Simulation summary

At the r2SCAN+rVV10 level, C10H10N2NiS8 (P21/c) shows an electron DOS effective mass of 5.5 mₑ, a NC (300 K) of 3.2e+20 per cm³, an energy distance from the lowest conduction band to the next of 0.00 eV, an effective hole mass of 0.77 mₑ, a valence band DOS mass of 1.9 mₑ and a VB effective density of states at room temperature of 6.6e+19 per cm³.